Computed values

Calculations on RbGdSiSe4 (P21, no. 4) with r2SCAN+rVV10 shifted to the HSE06 gap yield an onset of direct absorption at 1 per μm of 3.25 eV, a theoretical onset above band gap of 0.15 eV, an onset of direct absorption at 10 per μm of 3.87 eV, a direct absorption at 589 nm of 0.00 per μm and an efficiency of an ideal solar cell 0.5 μm thick by direct absorption of 2.4 %.